Calculated properties

Within r2SCAN+rVV10, CuNbS6Zr2 (space group P312, trigonal) is found to have a crystal density of 4.61 g/cm3, an energy above the convex hull of competing phases of 88 meV per atom, an energy of cohesion of 5.52 eV atom⁻¹ and a DOS(E_F) of 0.45 per eV per atom.